Q: What does BEEF-vdW give for KNa2Hg3SbP [R3m]?
A: The cell volume (hexagonal axes) is 774.2 Å³ and the number of atoms in the cell is 24.

Task: estimate the MACE-MPA-0 (machine-learned potential) result for Mo4Cu3Ni3 [P3m1].
Answer: unit cell volume 135.2 Å³ and number of atoms in the cell 10

Q: What does PBE give for In6PNAs2Sb2 [P1]?
A: The unit-cell volume (12 atoms) is 339.2 Å³.

Task: estimate the GFN1-xTB (tight binding) result for Al5P2As3 [R3m].
Answer: volume of the conventional unit cell (hexagonal axes) 644.5 Å³ and number of atoms in the cell 30